Simulation summary

Calculations on K3TcO3 (space group Cmcm) with DFT-r2SCAN yield a Néel temperature T_N of 7.8 K, a mean-field transition temperature T_MF of 11 K, a Weiss constant θ of -16 K, an energy span of the magnon dispersion of 3.1 meV, a fastest spin-wave speed of 1.7 km/s and a minimum spin-wave velocity of 1.1 km/s. Calculations on V2O3F3 (space group P1) with r2SCAN+U yield a Néel temperature T_N of 49 K, a mean-field transition temperature T_MF of 76 K, a Weiss constant θ of 27 K, an energy span of the magnon dispersion of 63 meV, a fastest spin-wave speed of 15 km/s and a minimum spin-wave velocity of 5.5 km/s.